First-principles data

r2SCAN run on Ba₂LuCu₃O₇ in Pmmm, No. 47 finished: unit cell volume = 170.0 Å³, number of atoms in the cell = 13, volume per atom = 13.08 Å³
r2SCAN+rVV10 run on SeO₂ in Pna2₁, No. 33 finished: unit cell volume = 172.9 Å³, number of formula units Z = 4
vdW-DF3-opt2 run on CdCr₂Se₄ spinel finished: unit cell volume = 1248 Å³, number of atoms in the cell = 56
r2SCAN run on Ni₂TiS₄ in C2/m, No. 12 finished: unit cell volume = 225.7 Å³, number of atoms in the cell = 14
r2SCAN run on GeSi₃O₈ in P312, No. 149 finished: unit cell volume = 385.7 Å³, number of formula units Z = 2
PET-OMat-S (machine-learned potential) run on GaAl₄N₅ in I4/m, No. 87 finished: unit cell volume = 173.6 Å³, number of formula units Z = 2
MACE-MPA-0 (machine-learned potential) run on BaSrZn₂Ge₂ in P-3m1, No. 164 finished: unit cell volume = 161.0 Å³, number of atoms in the cell = 6, volume per atom = 26.83 Å³
PBE run on In₂GaAs₃ in P1, No. 1 finished: unit cell volume (Z = 2) = 331.0 Å³
MACE-MPA-0 (machine-learned potential) run on Pb₆SiSe₈ in F-43m, No. 216 finished: unit cell volume = 2400 Å³, number of formula units Z = 4, volume per atom = 40.00 Å³
PET-OMAD-S (machine-learned potential) run on InGaAl₂N₄ in Amm2, No. 38 finished: unit cell volume = 190.3 Å³, number of formula units Z = 2
LDA run on LaNi₂Ge₂ in I4/mmm, No. 139 finished: unit cell volume = 164.5 Å³, number of formula units Z = 2
r2SCAN run on HfAuZn3 in Pnma finished: unit cell volume (Z = 4) = 333.8 Å³
PET-OMat-S (machine-learned potential) run on Ca₆ZrSe₈ in Fm-3m, No. 225 finished: unit cell volume = 1661 Å³, number of atoms in the cell = 60, volume per atom = 27.68 Å³
r2SCAN run on Ni₄GaAl₃ in P4/mmm, No. 123 finished: unit cell volume = 93.92 Å³, number of atoms in the cell = 8
PET-OMat-S (machine-learned potential) run on Mg₄OsN₄ in P-43m, No. 215 finished: unit cell volume (9 atoms) = 114.6 Å³
r2SCAN run on Pd₃In₂P in Cmcm, No. 63 finished: unit cell volume = 430.6 Å³, number of atoms in the cell = 24
r2SCAN run on Hf₃Au₆Zn₂Ga in Immm, No. 71 finished: unit cell volume = 421.9 Å³, number of formula units Z = 2
PBEsol run on NaLiCu₂O₂ in Immm, No. 71 finished: unit cell volume = 319.0 Å³, number of atoms in the cell = 24
PBEsol run on TiNbRu2 in P4/mmm finished: unit cell volume (Z = 1) = 58.94 Å³
r2SCAN run on Mg₂Al₂O₅ in P-3m1, No. 164 finished: unit cell volume (9 atoms) = 91.26 Å³
vdW-DF3-opt2 run on senarmontite (Sb₂O₃) finished: unit cell volume (80 atoms) = 1380 Å³
r2SCAN run on ScCu4Hg in F-43m finished: unit cell volume = 341.0 Å³, number of formula units Z = 4
r2SCAN run on FeSiB in C2/m, No. 12 finished: unit cell volume (Z = 4) = 119.8 Å³, volume per atom = 9.980 Å³
r2SCAN+rVV10 run on AuNb₂S₆ in C2/m, No. 12 finished: unit cell volume = 356.9 Å³, number of atoms in the cell = 18, volume per atom = 19.83 Å³